Computed values

Formula & Space group & Functional & Doping-limit window width [eV] \\
\hline
AlNO$_{2}$Zn$_{2}$ & Pca2$_{1}$ & derived from HSE06, and from the study of doping limits (r²SCAN, against HSE06's band edges) & 0.77 \\
wurtzite-stannite Cu$_{2}$MgS$_{4}$Si & - & derived from HSE06, and from the study of doping limits (r²SCAN, against HSE06's band edges) & 0.94 \\